First-principles data

Formula; Symmetry; Method; Result
IrV2S6; P-1; r2SCAN+rVV10; net moment 0.0 μB/atom
Al5C3N; P63mc; DFT (r2SCAN); hole mass (in the ab plane) 1.4 m_e
Rb2CrSnBr6; I4/mmm; r2SCAN+U+rVV10; volume 33 Å³/atom
Fe4N (111) (Pm-3m) deposited on TiSi2 (001) (Fddd); -; r2SCAN+rVV10; "work of separation 4.33 J/m²; shortest distance across 2.36 Å; contact potential 1.00 eV"